| compound | space group | system | method | result | experiment |
|---|---|---|---|---|---|
| Nb2SnC MAX phase | P63/mmc | - | Eliashberg theory (on r²SCAN's linear response, with PBEsol's spin-orbit correction) | Sommerfeld constant from r2SCAN with any spin-orbit coupling correction included 5.53 mJ/(mol K²); anisotropic Eliashberg Tc with the r2SCAN functional (incl. SOC correction, if any) 1.3 K; electron-phonon coupling constant λ 0.47; isotropic Eliashberg T_c (r2SCAN, SOC-corrected where applicable) 1.1 K; intrinsic London penetration depth from r²SCAN, with any correction for spin-orbit coupling 44 nm; ξ_0 (clean limit, r2SCAN + any SOC correction) 551 nm | Sommerfeld coefficient = 5.72 mJ/(mol K²) (MAX phase, low-temperature heat capacity) |
| Mn5Si3-type Y5Si3 | - | - | r²SCAN with the coupling to phonons | Sommerfeld constant from r2SCAN with any spin-orbit coupling correction included 12.68 mJ/(mol K²) | Sommerfeld coefficient = 22.16 mJ/(mol K²) (low-temperature specific heat) |
| cubic LaIn3 | Pm-3m | spin-orbit: if heavy | r²SCAN with the coupling to phonons | Sommerfeld constant from r2SCAN with any spin-orbit coupling correction included 8.66 mJ/(mol K²) | Sommerfeld coefficient = 6.28 mJ/(mol K²) (AuCu3 type) |